Calculated properties

K2Cr3Hf4Si3O24 in C2 | PBE0 | calculated direct gap E_g^dir 3.90 eV | crystal density 4.09 g/cc | formation energy ΔE_cp relative to the most competing phases 66 meV per atom
YVPt6 in P4/mmm | r2SCAN meta-GGA | yttrium electric field gradient (V_zz) 1.00 ×10²¹ V/m² | Y-site field-gradient asymmetry parameter 0.00 | vanadium electric field gradient (V_zz) -3.39 ×10²¹ V/m² | V-site field-gradient asymmetry parameter 0.00 | absolute value of the nuclear quadrupole coupling constant of vanadium 4.26 MHz | V NQR frequency ν_NQR (highest line) 0.913 MHz
Ta2NiSe5 in Cmcm | r2SCAN+SOC (remark: The undoped crystal's own electrons and holes change the coefficient by 10 μV/K or more up to 10²⁰ per cm³ at 300 K, up to 10²¹ at 600 K and up to 10²¹ at 900 K, and the second set's often at heavier doping and lower temperature too. Those values, of which some even have their sign reversed, hang on the overlap, and on giving electrons and holes the same relaxation time. r2SCAN can close a real gap) | S (undoped, 600 K) -16 μV K⁻¹ | S (undoped, 900 K) -27 μV K⁻¹
HfRhPdSn in F-43m | r2SCAN meta-GGA | density of states at the Fermi level 0.53 per eV per atom
C32H26N2O2S4 in P-1 | HSE06 hybrid DFT | calculated direct gap E_g^dir 1.32 eV | calculated band-gap energy (incl. SOC) 1.32 eV
SrLa4Al4TiO15 in Cmmm | r2SCAN meta-GGA | average net Bader charge per Sr atom 1.62 e | average net Bader charge per La atom 2.16 e | average net Bader charge per Al atom 2.59 e | average net Bader charge per Ti atom 2.33 e | average net Bader charge per O atom -1.53 e
Ti4VN4 in I4/m, double counting: fixed, bands: pbesol, kelvin: 600 | PBEsol+DMFT at 600 K with a fixed double counting, paramagnetic | paramagnetic DMFT band gap 0.0 eV | m*/m_DFT from DMFT 1.43 | Sommerfeld coefficient γ per formula unit from DMFT 21.4 mJ/(mol K²) | DMFT long-time local moment along one axis in the paramagnetic state, maximum over sites 0.66 μB | largest DMFT instantaneous on-site magnetic moment (z component) 1.935 μB
CaPt2GaGe in P4/nmm | r2SCAN meta-GGA | imaginary part of the dielectric constant due to interband transitions at 0.5 eV 51 | imaginary part of the dielectric constant due to interband transitions at 0.75 eV 56 | imaginary part of the dielectric constant due to interband transitions at 1 eV 54 | imaginary part of the dielectric constant due to interband transitions at 1.25 eV 35 | imaginary part of the dielectric constant due to interband transitions at 1.5 eV 36 | imaginary part of the dielectric constant due to interband transitions at 2 eV 16
Ba3Al2Si2 in Immm | r2SCAN meta-GGA | unscreened Drude plasma energy 2.08 eV | minimum Drude plasma frequency over polarization directions 0.61 eV | energy of the lowest plasmon mode 0.67 eV | extent of the optically clear region above the plasmon energy 0.00 eV | solar-weighted absorptance of an optically thick sample 60 % | luminous transmittance of a 10 nm thick film 34 %
Ba2SrCl6 in P-62m, +1.5% shear strain between [1-100] and [0001] | HSE06+BSE | index of refraction n at a wavelength of 589 nm accounting for electron-hole attraction 1.963
Mg2MoPd9 in P4/mmm | r2SCAN meta-GGA | unscreened Drude plasma energy 3.42 eV | minimum Drude plasma frequency over polarization directions 2.34 eV | energy of the lowest plasmon mode 8.18 eV | Q_LSP (−ε′/ε″) at 633 nm 0.36 | solar-weighted absorptance of an optically thick sample 34 % | luminous transmittance of a 10 nm thick film 17 %
KLi6PtO6 in R-3m | r2SCAN meta-GGA | Pt magnetic moment 0.35 μB | O magnetic moment 0.08 μB
ScCu2 in P6/mmm, lattice fixed to that of ScZn2 | HSE06 hybrid DFT | DOS near E_F (about ±0.2 eV) 0.573 states/eV per atom | average Fermi velocity 5.722 10⁵ m/s
AgBi8Sc7(BO3)16 in P-1 | r2SCAN meta-GGA | magnetic moment 0.00 μB/atom
CdP2 in Pna21, O on P's site, site 4a at 0.01 0.73 0.15 | r2SCAN with HSE06 band edges | zero-phonon line (ZPL) for electron capture at q = 0 1.09 eV | Franck–Condon relaxation energy on electron trapping by the 0 charge state 0.38 eV | mean phonon energy ħω for electron capture at q = 0 24 meV | Huang–Rhys factor (lower bound) for electron capture in the 0 charge state 15.6 | classical barrier for nonradiative electron capture in the 0 charge state 0.34 eV | emission maximum assuming radiative electron capture by a center of charge 0 0.71 eV
CaCu3Ga2Nb2O12 in Pn-3 | r2SCAN meta-GGA | E_above_hull 50 meV per atom | atomization energy per atom 5.43 eV/atom | crystal density 5.99 g/cc
Rb3V2F7 in I4/mmm | HSE06 hybrid DFT | calculated energy band gap 3.54 eV
LuTiF6 in Immm | r2SCAN+U | Ti magnetic moment 0.73 μB
PtRh gate electrode on Al2O3 | r2SCAN meta-GGA (remark: a learned potential made the glass; this method failed a lab check: effective work function on HfO₂) | effective workfunction Φ_eff 5.03 eV
Cu2(PO4)F in C2/c | r2SCAN meta-GGA | E_above_hull 0.0 meV per atom | atomization energy per atom 4.63 eV/atom | crystal density 4.65 g/cc
Ta2Ti4C3 in P3m1 | SevenNet-0 (machine-learned potential) (remark: without LO-TO splitting) | highest-frequency Γ mode without LO–TO splitting 592 1/cm
CaMnGe in P4/nmm | r2SCAN meta-GGA | a-axis thermal pressure coefficient at 300 K 2.4 MPa/K | temperature derivative of thermal pressure in the b direction at 300 K 2.4 MPa/K | temperature derivative of thermal pressure in the c direction at 300 K 2.2 MPa/K
Pt7Ga3 in C2/m | r2SCAN meta-GGA | number of 5d electrons per platinum atom in filled states 9.0 | Pt 5d-band center vs. E_F (occupied states) -3.38 eV | number of 4s electrons per gallium atom in filled states 1.2 | Ga 4s-band center vs. E_F (occupied states) -7.68 eV | number of 4p electrons per gallium atom in filled states 2.2 | Ga 4p-band center vs. E_F (occupied states) -4.88 eV
C7H7Cl2NO2S in P-1 | r2SCAN+rVV10 | incompressibility 13 GPa